r²SCAN gives Mg1 Zn6 Zr1 (P4/mmm, no. 123) a unit-cell volume of 128.5 Å³ and a number of atoms in the cell of 8.
GGA-PBEsol gives Au2 Ga1 Gd2 Sb1 (P-6m2, no. 187) a unit-cell volume of 134.3 Å³ and a number of formula units Z of 1.
r²SCAN predicts that PdGeSb (P213) has a unit-cell volume of 249.2 Å³ and a number of atoms in the cell of 12.
SevenNet-0 (machine-learned potential) gives Hf1 Nb1 O6 Sr2 (P4/mmm, no. 123) a unit-cell volume of 139.7 Å³, a number of atoms in the cell of 10 and a volume per atom of 13.97 Å³.